Calculated properties

β-O2Pb
functional: PBEsol0
conventional cell volume (Z = 2): 80.84 Å³
volume per atom: 13.47 Å³

Co2Fe2Pd3 (R3m, no. 160)
functional: PBEsol
conventional cell volume (hexagonal axes, 21 atoms): 267.7 Å³